First-principles data

Crystal  Theory  Remark  Result
Ti-doped WSe2 (10^19.8 cm⁻³) grown at 1100 °C with an anion share of 0.76  VASP (PBEsol)  -  E_A − E_V 0.195 eV; common logarithm of the solubility per cubic centimeter 19.88; supersaturation expressed as a chemical potential difference -0.0375 eV
GeO2, doped with 10^15 cm⁻³ Ga, grown at 1200 °C with anion share 1 and 10^0 bar of hydrogen, annealed at 1000 °C  VASP (PBEsol with hybrid band edges)  hydrogen from H2 or its compound with the anion, whichever gives it the lower chemical potential  E_A − E_V 0.178 eV
crystal of CuGaSe2 grown at anion share 1, copper share 1 and a temperature of 925 °C, with magnesium doping of 10^16.5 per cm³  VASP (PBEsol)  -  E_A − E_V 0.0408 eV
GaN:Mg (5% AlN, [Mg] = 10^15 cm⁻³, growth temperature 750 °C, anion share 1)  VASP (PBEsol with hybrid band edges)  -  E_A − E_V 0.564 eV
Na-doped SnSe (10^18.7 cm⁻³) grown at 425 °C with an anion share of 1  HSE (33% exact exchange)  -  E_A − E_V 0.00300 eV
Ag-doped GaSe (10^15.3 cm⁻³) grown at 600 °C with an anion share of 1  Ours   (r²SCAN)  -  E_A − E_V 0.401 eV; log10 of the number of compensating elementary charges per cm³ 14.61; common logarithm of the solubility per cubic centimeter 15.98; supersaturation expressed as a chemical potential difference -0.124 eV
Li-doped Cu2O (10^17 cm⁻³) grown at 688 °C with an anion share of 1  HSE06 defect energies with PBEsol corrections  -  E_A − E_V 0.145 eV
(Mg, O)-codoped AlN (10^17.9 and 10^18.5 cm⁻³, respectively) grown at 900 °C with anion share 1 under a hydrogen partial pressure of 10^0 bar and post-annealed at 850 °C  VASP (PBEsol)  hydrogen from H2 or its compound with the anion, whichever gives it the lower chemical potential  E_A − E_V 0.253 eV